Crystal, Space group, Case, experiment, Theory, Remark, Result
ScAgBaSe₃, #63, -, -, r2SCAN+rVV10, -, electron density-of-states effective mass 1.0 mₑ; electron effective density of states (Nc) at 300 K 2.5e+19 cm^-3; splitting between the lowest and second-lowest conduction bands 0.08 eV; hole effective mass 0.60 mₑ; valence-band density-of-states effective mass 0.67 mₑ; hole effective density of states (Nv) at 300 K 1.4e+19 cm^-3
CdHg₂Ti, #123, -, -, r2SCAN, -, wavelength of the dip in R(λ) 520 nm; reflectance at the dip 46 %
In₂TlKCl₄, #10, -, -, r2SCAN+rVV10, -, electron density-of-states effective mass 0.50 mₑ; electron effective density of states (Nc) at 300 K 8.8e+18 cm^-3; splitting between the lowest and second-lowest conduction bands 0.20 eV; hole effective mass 0.42 mₑ; valence-band density-of-states effective mass 0.57 mₑ; hole effective density of states (Nv) at 300 K 1.1e+19 cm^-3
ZrCr₂Na₃S₆, #12, -, -, r2SCAN, -, n(Cr 3d) per atom summed over filled states 4.7; centre of gravity of the occupied Cr 3d states with respect to the Fermi energy -3.11 eV; n(Zr 4d) per atom summed over filled states 2.6; n(S 3p) per atom summed over filled states 4.9; centre of gravity of the occupied S 3p states with respect to the Fermi energy -4.17 eV
ScUCl6, C2/m, -, -, r2SCAN+rVV10, -, calculated direct gap E_g^dir 0.75 eV; calculated electronic band gap E_g with SOC included 0.58 eV
Cr₃MoV₆, #11, -, -, r2SCAN, -, V 3d partial density of states at the Fermi level per eV per V atom 0.95; Mo 4d partial density of states at the Fermi level per eV per Mo atom 0.44; Cr 3d partial density of states at the Fermi level per eV per Cr atom 0.68
Ir₄VY₂Si₃, #115, -, -, r2SCAN, -, Y magnetic moment 0.05 μB; V magnetic moment 0.85 μB
IrNb, #51, -, -, HSE06, -, density of states N(E) averaged over approximately E_F ± 0.4 eV 0.680 states/eV per atom
Mn₄SrS₈, #166, -, -, r2SCAN, -, shortest Mn–S distance 2.37 Å; shortest Sr–S distance 2.97 Å
MoV₂O₈, #35, -1% (001) biaxial strain, -, PBEsol, -, lowest optical phonon frequency at Γ (imaginary shown as negative) -112.4 cm^-1; mean electronic dielectric constant ε_∞ 6.143; zero-frequency electronic refractive index (directional average) 2.478
double perovskite MnZnLa₂O₆, -, -, -, r2SCAN+U and HSE06, -, total (electronic + ionic) dielectric constant 25.6
Al₂Pd₃La, #191, -, -, r2SCAN, -, rigidity modulus 55.6 GPa; elastic modulus 145 GPa; Poisson's ratio 0.30; ρ 7.75 g/cc; bulk modulus 123 GPa; A_U 0.03
PuZnNaO₅, #15, -, -, r2SCAN, -, energy separation to the next valence band of the same spin 0.05 eV
AlIn₂P₃(110) surface, #36, 11.9 Å thin film, -, PET-OMat-S (machine-learned potential), -, specific surface energy 0.56 J/m²
Cr4GeSe8, F-43m, at 300 K, -, r2SCAN, -, phonon frequency below which 50% of the heat is carried 37 cm^-1; phonon frequency below which 90% of the heat is carried 73 cm^-1
InCoMn₂, #44, -, -, PBEsol, -, a-axis resistivity at 300 K 110 μΩ-cm; ρ (I ∥ b) at 300 K 55 μΩ-cm; ρ_c(300 K) 310 μΩ-cm
Al₃GaP₄, #215, "point defect V_Ga, defect formation energy minimized over growth conditions", -, r2SCAN with HSE06 band edges, further charges may be stable, defect formation energy at mid-gap 3.64 eV
vacancy-ordered double perovskite cesium hexachlorotellurate, -, -, "a = 10.45 Å (J1_1 (K2PtCl6 type)), density = 3.51 g/cm³ (cubic)", r2SCAN, -, a-axis lattice constant 10.54 Å; ρ 3.433 g/cc; nearest-neighbor distance averaged over all atoms 2.816 Å
Hf3Ru4Sb, R-3m, -, -, r2SCAN, -, volume per atom 16.8 A^3/atom
WIrSe₄, #8, -, -, r2SCAN+rVV10, -, rigidity modulus 25.1 GPa; elastic modulus 63.9 GPa; Poisson's ratio 0.27; ρ 8.86 g/cc; bulk modulus 35.6 GPa; A_U 6.3
DyPS4, I41/acd, "Cl on S's site, site 32g at 0.09 0.11 0.0, in the growth that favours it most", -, r2SCAN with HSE06 band edges, further charges may be stable, defect formation energy at mid-gap 1.16 eV
GaAg₄Ca₅, #123, -, -, r2SCAN, -, average net Bader charge per Ca atom 1.33 e; average net Bader charge per Ag atom -1.31 e; average net Bader charge per Ga atom -1.43 e
In₂TlKCl₈, #82, -, -, r2SCAN+rVV10, -, volume per atom 29.5 A^3/atom
Bi₂Ca₃O, #63, -, -, r2SCAN+rVV10, -, volume per atom 26.3 A^3/atom
CrAg₃O₄Cl, #129, electrons, -, HSE06 with spin–orbit coupling, -, "S (600 K, doping 1e+18 cm⁻³) -714 μV K⁻¹; S (600 K, doping 1e+19 cm⁻³) -516 μV K⁻¹; S (600 K, doping 1e+20 cm⁻³) -320 μV K⁻¹; S (600 K, doping 1e+21 cm⁻³) -140 μV K⁻¹"
Ba₅Sb₄, #64, -, "Ba5Sb4 (Gd5Si4 type, Pnma): density = 5.37 g/cm³ (X-ray density, X-ray diffraction)", r2SCAN+rVV10, -, distance to the convex hull 0.0 meV atom⁻¹; cohesive energy 3.79 eV per atom; ρ 5.32 g/cc; ΔE_f with SOC -1.319 eV per atom
In2Sn2Bi3, Cmmm, -, -, r2SCAN+rVV10, -, centre of gravity of the occupied Sn 5p states with respect to the Fermi energy -2.97 eV; n(Bi 6s) per atom summed over filled states 1.8; centre of gravity of the occupied Bi 6s states with respect to the Fermi energy -10.78 eV; n(Bi 6p) per atom summed over filled states 3.1; centre of gravity of the occupied Bi 6p states with respect to the Fermi energy -2.71 eV
GaInBaF₆, #156, "point defect O_F, Wyckoff 3d, x = 0.83, y = 0.17, z = 0.47", -, r2SCAN with HSE06 band edges, -, no-phonon line energy for electron trapping by the defect in charge state 0 3.40 eV; Franck-Condon shift d_FC for capture of an electron by a center of charge 0 1.77 eV; avg. phonon energy (e⁻ capture at q = 0) 38 meV; lower-bound Huang-Rhys factor for capture of an electron by the defect with charge 0 46.8; classical barrier for nonradiative electron capture in the 0 charge state 0.38 eV; peak photon energy emitted if electron capture by the 0 charge state is radiative 1.63 eV
C7H5N, Pc, -, -, HSE06, -, calculated direct gap E_g^dir 4.59 eV; calculated electronic band gap E_g with SOC included 4.45 eV
amorphous Sb33S67, -, -, -, r2SCAN+rVV10, a learned potential made the glass, mass density 3.789 g/cc; Young's modulus E 19.9 GPa; mean bond distance 2.448 Å; energy of formation from the elements -0.140 eV per atom
CoCsF₆, #12, -, -, HSE06, -, magnitude of the largest Co magnetic moment within atomic spheres 1.68 μB
In₂Pd₂HfScLi₂, #115, -, -, r2SCAN, -, bare Drude plasma energy 2.67 eV; smallest eigenvalue of the unscreened plasma frequency tensor 2.41 eV; lowest-energy plasmon 0.83 eV; width of the transparency window above the plasmon 0.00 eV; solar absorptance α_s (opaque) 54 %; visible light transmittance of a 10 nm film 26 %